Simulation summary

1. monoclinic GeReS2Se (P2_1/c): vdW-DF-cx mass per unit volume 6.80 g/cm³, decomposition energy (negative if stable) 97 meV per atom
2. amorphous Al-Si-Hf-Ti-O (cation ratio Al:Si:Hf:Ti = 36:30:27:7): r²SCAN+rVV10 (remark: a learned potential made the glass) mass density ρ_m 4.631 g/cm³, elastic modulus 102.606 GPa, average cation coordination 4.759, average bond distance 1.859 Å, formation energy E_f -3.247 eV/atom
3. Na2PtI4Br2 (P-1): r²SCAN+D3(BJ) mass per unit volume 5.119 g/cm³, average distance from each atom to its closest neighbor 2.691 Å, unit cell dimension a 7.333 Å, cell parameter along the b axis 7.392 Å, cell length c 7.545 Å, mean nearest-neighbour distance of I 2.696 Å
4. monoclinic neodymium molybdenum oxide NdMoO4 (C2/c): HSE06 mass per unit volume 6.42 g/cm³, decomposition energy (negative if stable) 0 meV per atom
5. orthorhombic barium gallium silicide BaGaSi5 (Pnma): r2SCAN mass per unit volume 3.97 g/cm³, decomposition energy (negative if stable) 34 meV per atom, cohesive energy 4.23 eV/atom, electronic DOS g(E_F) 0.13 per eV per atom
6. monoclinic BMgNaO3 (C2/c): r2SCAN mass per unit volume 2.97 g/cm³
7. tetragonal uranium iridium silicide UIr2Si2 (P4/nmm): PBEsol (remark: not the ground state) mass per unit volume 13.96 g/cm³, average distance from each atom to its closest neighbor 2.512 Å, unit cell dimension a 4.059 Å, cell length c 9.803 Å, average first-shell bond length around the Ir site 2.394 Å; vs measured: a = 4.087, c = 9.829 Å (CaBe2Ge2 type)
8. hexagonal intermetallic BaPdCu (P-6m2): LDA mass per unit volume 7.37 g/cm³, decomposition energy (negative if stable) 106 meV per atom, electronic DOS g(E_F) 0.40 per eV per atom
9. cubic potassium barium bismuth oxide K3BaBi4O12 (Im-3m): r²SCAN+rVV10 mass per unit volume 7.14 g/cm³, decomposition energy (negative if stable) 0 meV per atom, cohesive energy 4.00 eV/atom, electronic DOS g(E_F) 0.04 per eV per atom
10. rhombohedral europium copper selenide Eu3Cu2Se4 (R-3m): r2SCAN mass per unit volume 6.87 g/cm³, decomposition energy (negative if stable) 72 meV per atom, cohesive energy 4.28 eV/atom, electronic DOS g(E_F) 0.17 per eV per atom
11. monoclinic CdMgSSe (Pm): r2SCAN mass per unit volume 3.999 g/cm³, average distance from each atom to its closest neighbor 2.508 Å, unit cell dimension a 6.791 Å, cell parameter along the b axis 4.188 Å, cell length c 7.236 Å, lattice parameter β (conventional cell) 90.04 degrees
12. hexagonal tantalum arsenide (P-6m2): r²SCAN+rVV10 mass per unit volume 12.35 g/cm³, decomposition energy (negative if stable) -64 meV per atom, cohesive energy 6.36 eV/atom, electronic DOS g(E_F) 0.14 per eV per atom